Computed values

At the r2SCAN+rVV10 level, LaAuSb₂(101) surface (space group P4/nmm) shows an E_vac − EF of 4.3 eV.

At the PBE level, ε-iron monosilicide(001) surface (space group P2₁3) (8.8 Å film) (remark: doubtful) shows an E_vac − EF of 4.6 eV.

According to PBE, C15 LaOs₂(111) surface (space group Fd-3m) has an E_vac − EF of 2.4 eV.

According to PBE, NiAs-type nickel sulphide(10-10) surface (9.0 Å film) has an E_vac − EF of 5.4 eV.

According to r2SCAN, the (110) surface of Pd3Te2 (space group Cmcm) has an E_vac − EF of 4.8 eV.

According to LDA, ThRu₂Ge₂(100) surface (space group I4/mmm) (8.5 Å film) has an E_vac − EF of 4.5 eV.

At the PBEsol level, the (110) surface of B2 CoAl (space group Pm-3m) (8.0 Å film) shows an E_vac − EF of 4.9 eV.

As measured, ZrN (Fm-3m) has a work function of 3.9 eV. According to optB88-vdW, rock salt zirconium(III) nitride(001) surface (13.7 Å film) has an E_vac − EF of 2.6 eV.

According to PBE, Ba₃Cu₂Au₂(010) surface (space group Immm) has an E_vac − EF of 2.2 eV.

At the r2SCAN level, the (10-1) surface of NbAs2 (space group C2/m) shows an E_vac − EF of 5.1 eV.

At the vdW-DF-cx level, TaNbC₂(10-10) surface (space group R-3m) (3.7 Å film) shows an E_vac − EF of 3.7 eV.

According to LDA, the (110) surface of CrB4 (space group Immm) (7.2 Å film) (remark: doubtful) has an E_vac − EF of 5.5 eV.

According to TPSS, Mo-site Re (Re_Mo) in a sheet of moly disulfide (14.3% Re) has an E_vac − EF of 4.0 eV.

At the r2SCAN level, PdPtIn(11-2) surface (space group C2/m) shows an E_vac − EF of 4.7 eV.

According to PBEsol, PtNiGe₂(010) surface (space group P2₁/c) (11.9 Å film) has an E_vac − EF of 4.7 eV.